Computed values

[r²SCAN+D4] α-LiSiON: unit-cell volume (Z = 4) = 154.7 Å³
[GGA-PBE] monoclinic Li7CuO2(O2)4 (space group C2/m, No. 12): unit-cell volume = 325.4 Å³, number of atoms in the cell = 36